DFT results

| formula | space group | system | expt. | theory | remark | result |
|---|---|---|---|---|---|---|
| MnF5 | Pnma | - | - | r²SCAN+U+rVV10 | - | Mn–F nearest-neighbor distance 1.69 angstrom |
| C6H4N4O3Zn | P21/c | C vacancy, site 4e at 0.32 0.06 0.53, in equilibrium with the phases into which the crystal would decompose | - | r²SCAN+rVV10 with HSE06 band edges | - | E_f(q = +1, EF = E_VBM) -0.52 eV; E_f(q = 0, EF = E_VBM) 0.80 eV; E_f(q = -2, EF = E_VBM) 7.76 eV |
| HfZn2Al3 | Cmmm | - | - | r2SCAN | - | shear modulus 68.3 GPa; elastic modulus (E) 168 GPa; Poisson's ratio ν 0.23; density 6.74 g/cm3; bulk modulus 105 GPa; universal anisotropy factor AU 0.27 |
| Ba2CuTeO6 | I4/mmm | - | - | r2SCAN | - | magnitude of the Cu quadrupole coupling constant 87.9 MHz; highest Cu NQR frequency 43.9 MHz; Te-site Vzz -12.6 ×10²¹ V/m²; asymmetry parameter of the electric field gradient at Te 0.00 |
| LaYAl6 | P-6m2 | - | - | r2SCAN | - | stiffness coefficient c11 101 GPa; stiffness coefficient c12 49.3 GPa; stiffness coefficient c13 42.4 GPa; stiffness coefficient c33 158 GPa; stiffness coefficient c44 69.9 GPa |
| La2ZnSe4 | Fd-3m | - | - | r²SCAN+rVV10 | - | vibrational Helmholtz energy A_vib at 50 K 21 meV/atom; vibrational Helmholtz energy A_vib at 100 K 14 meV/atom; vibrational Helmholtz energy A_vib at 200 K -12 meV/atom; vibrational Helmholtz energy A_vib at 298 K -51 meV/atom; vibrational Helmholtz energy A_vib at 600 K -212 meV/atom; vibrational Helmholtz energy A_vib at 1000 K -486 meV/atom |
| CeRhAl | Pnma | - | - | r2SCAN | metallic, and in good metals electrons carry most of the heat | B/G 2.92; longitudinal acoustic velocity 4.26 km s⁻¹; sound velocity vT (shear mode) 2.07 km s⁻¹; average sound velocity 2.32 km s⁻¹; Debye temperature (ΘD) 256 K; minimum lattice thermal conductivity 0.64 W/(m K) |
| Zn2SnSiAs4 | I-42m | at 1.5 GPa | - | PBEsol | - | mean atomic volume 22.5 Å3/atom |
| Au3Ag3In2 | P3m1 | (11-20) face, 7.4 Å thin film | - | HSE06 | - | density of states N(E) averaged over approximately EF ± 0.2 eV 0.251 states/eV per atom |
| LiLa4AlTiO10 | Cmc21 | (130) surface | - | r2SCAN | - | γ_surf 0.99 J/m2 |
| NiCoMnSe3 | P21/m | - | - | r²SCAN+rVV10 | - | shear modulus 20.0 GPa; elastic modulus (E) 49.5 GPa; Poisson's ratio ν 0.24; density 5.96 g/cm3; bulk modulus 28.2 GPa; universal anisotropy factor AU 2.6 |
| SrCoPH | P4/nmm | - | - | r2SCAN | - | volume-normalized absorption cross section of a small nanosphere in water (400–700 nm) 20 μm²/μm³; volume-normalized absorption cross section of a small nanosphere in water (700–1350 nm) 9.5 μm²/μm³ |
| KNaSn2Br6 | R3 | - | - | TASK | - | electron effective mass 0.87 mₑ |
| YTi | Pbcm | - | - | r2SCAN | - | DOS(EF) 0.18 per eV per atom |
| CsCl-type AgZn | - | - | - | r2SCAN | - | free-carrier plasma frequency 9.7 eV; rms Fermi velocity 1.54 ×10⁶ m/s; spin-summed density of states at the Fermi energy 0.23 per eV per atom; λ 0.40; transport EPC parameter 0.43; λtr-weighted median phonon energy 8.1 meV |
| GaPoBr | P21/c | hydrogen interstitial (H(i)), growth conditions most conducive to defect formation | - | r²SCAN+rVV10 with HSE06 band edges | - | defect formation energy at mid-gap 1.82 eV |
| W3In | P4/mmm | - | - | r2SCAN | - | density of states N(E) averaged over approximately EF ± 0.2 eV 0.502 states/eV per atom; arithmetic mean of the Voigt and Reuss shear moduli 90.84 GPa; aggregate Young's modulus Y (VRH) 237.3 GPa; C11 286.4 GPa; C12 198.7 GPa; C13 154.4 GPa |
| Ca3Ru2Ge7 | Cmmm | - | - | r2SCAN | - | volume-normalized absorption cross section of a small nanosphere in water (400–700 nm) 17 μm²/μm³; volume-normalized absorption cross section of a small nanosphere in water (700–1350 nm) 6.6 μm²/μm³ |
| MgHfIrPt | I-4m2 | - | - | r2SCAN | - | orbital-resolved DOS at EF for Hf 5d (eV⁻¹ per Hf atom) 0.34; orbital-resolved DOS at EF for Ir 5d (eV⁻¹ per Ir atom) 0.16; orbital-resolved DOS at EF for Pt 5d (eV⁻¹ per Pt atom) 0.11 |
| Zr2MnRu | P4/mmm | - | - | r2SCAN | - | bare conduction-electron plasma energy Ep 3.52 eV; minimum unscreened ħω_p over polarizations 3.35 eV; lowest plasmon energy 11.09 eV; plasmonic FOM (−Re ε/Im ε) at 633 nm 0.16; solar absorptance at zero transmittance 39 %; VLT (10 nm film) 22 % |
| Sm3Re2O9 | P-1 | - | - | r2SCAN | - | stiffness coefficient c11 257 GPa; stiffness coefficient c12 102 GPa; stiffness coefficient c13 109 GPa; stiffness coefficient c22 197 GPa; stiffness coefficient c23 124 GPa; stiffness coefficient c33 253 GPa |
| Ba4SbSe2Br | I4/mmm | - | - | r2SCAN | - | r2SCAN-calculated gap in the absence of spin-orbit effects 0.79 eV |
| rutile titanium dioxide | P42/mnm | - | electronic permittivity 7.37 (rutile, weighted mean over directions) | r2SCAN | - | dominant Raman mode frequency 600 1/cm; percent of the area under the Raman spectrum due to the strongest band 61; Raman efficiency of the strongest peak 1900 ×10⁻⁹ per cm per sr; Raman scattering efficiency dS/dΩ summed over all modes 3100 ×10⁻⁹ per cm per sr; average electronic contribution to the dielectric constant 7.00 |
| Pt2Ni8Ga | C2/m | - | - | PBEsol+DMFT | - | calculated Eg 0.00 eV |